DFT results

[HSE06] SrBiO2I (No. 107): unit cell volume (10 atoms) = 231.1 Å³
[rVV10] InGaSSe (No. 186): volume of the conventional unit cell = 212.0 Å³, number of formula units Z = 2, volume per atom = 26.49 Å³
[MACE-MPA-0 (machine-learned potential)] GdRhGa (No. 189): unit cell volume (Z = 3) = 176.6 Å³
[r²SCAN] In5SnBi2AsTe (No. 1): cell volume = 355.7 Å³, number of formula units Z = 1
[HSE06] BaCdAl (No. 139): unit cell volume = 385.2 Å³, number of formula units Z = 4
[PBEsol] Ca2CdZn3Se6 (No. 156): unit cell volume = 322.4 Å³, number of atoms in the cell = 12
[PBEsol] Zr2B2C (No. 166): volume of the unit cell (hexagonal axes, 15 atoms) = 167.2 Å³, volume per atom = 11.15 Å³
[r²SCAN] MgCdMn4S2Se4 (No. 1) (remark: not the ground state): unit-cell volume = 300.9 Å³, number of formula units Z = 1, volume per atom = 25.08 Å³
[HSE06] Nb4TiCN4 (No. 187): volume of the conventional unit cell (10 atoms) = 105.7 Å³
[PBEsol] SrRhNiBiSb (No. 129): cell volume V (Z = 2) = 216.9 Å³
[r2SCAN+rVV10] Cu2Ga2S5 (P-3m1): volume of the unit cell = 164.5 Å³, number of formula units Z = 1
[r2SCAN+rVV10] Hg2InNbF6 (No. 166): cell volume (hexagonal axes, 30 atoms) = 558.0 Å³, volume per atom = 18.60 Å³